DFT results

Pd₁₄InSb (space group P4/mmm)
functional: r²SCAN
plasma frequency: 4.02 eV
root-mean-square Fermi velocity: 3.31 ×10⁵ m/s
product of resistivity and mean free path: 11.5 ×10⁻¹⁶ Ω m²
minimum plasma energy ħω_p: 3.96 eV
maximum plasma frequency: 4.05 eV
ρλ product along the best axis: 11.5 ×10⁻¹⁶ Ω m²

VSi₂ (vanadium disilicide) (space group Fddd)
functional: r²SCAN
plasma frequency: 3.18 eV
root-mean-square Fermi velocity: 3.35 ×10⁵ m/s
product of resistivity and mean free path: 17.4 ×10⁻¹⁶ Ω m²
minimum plasma energy ħω_p: 2.99 eV
maximum plasma frequency: 3.31 eV
ρλ product along the best axis: 16.6 ×10⁻¹⁶ Ω m²
experimental value: VSi2 (P6222): plasma energy 2.7 eV (optical)